When the (213) facet of tetragonal Bi₃In₄Pb [I4/mcm, #140] is calculated with r²SCAN+rVV10, the surface formation energy is 0.49 J/m².